Simulation summary

Crystal & Space group & Method & Lead of parallel spins by the RPA [meV per magnetic atom] & Coupling across one anion by the RPA [meV] \\
\hline
monoclinic MnZnF$_5$ & C2/c & the RPA on the spins' coupling (on r2SCAN+U's orbitals) & -9 & -4.5 \\